Simulation summary

Calculations on HgMgO2 (R-3m, #166) with HSE (remark: or more) yield a least vertical distance from the electrons' band to the next, near its edge, in HSE06 of 3 eV.
With r²SCAN, we obtain for Cu2NiPS4 (I-4, #82) a formation energy of -0.32 eV/atom.
Calculations on C4H12CuN8 (P-1, #2) with HSE yield a calculated least direct gap of 3.03 eV.
With HSE, we obtain for Cu2Ti3Nb2O12 (C2) a calculated band gap of 2.50 eV.
With r2SCAN with HSE06 band edges, we obtain for substitutional Mg on the Sc site (MgSc) in CaS4Sc2 (Pnma, #62) (growth environment most conducive to this defect, lattice site 4c (0.06, 0.25, 0.39)) (remark: further charges may be stable) a formation energy with Fermi level in mid gap of 0.21 eV.
With MS2, we obtain for MnPtSe4 (C2/m, #12) a magnetic moment of 0.50 μB/atom.
With GFN1-xTB (tight binding), we obtain for B4BiP3 (I-42m, #121) a lowest optical phonon at the zone centre (negative if imaginary) of 162.2 cm⁻¹.
Calculations on Cl7Cs3Ge2 (I4/mmm, #139) with r2SCAN+rVV10 yield an energy above hull of 18 meV/atom, a cohesive energy of 3.34 eV/atom and a density of 3.51 g/cm³.
With r2SCAN+rVV10, we obtain for V2WTe6 (C2/m) a nearest neighbours (V–Te) of 2.62 Å and a nearest neighbours (W–Te) of 2.75 Å.
With r²SCAN, we obtain for FeZr2S4 (Cm) a vibrational free energy (50 K) of 42 meV/atom, a vibrational free energy (100 K) of 40 meV/atom, a vibrational free energy (200 K) of 26 meV/atom, a vibrational free energy (600 K) of -109 meV/atom and a vibrational free energy (1000 K) of -315 meV/atom.
Calculations on Cu2FeO24P6V3 (P1, #1) with r2SCAN+U yield a formation energy of -2.25 eV/atom.
With r²SCAN, we obtain for the (110) face of ClHg2P3 (C2/c, #15) (top layer P, then Hg) an outer atoms move out from slab middle (P) of 0.04 Å.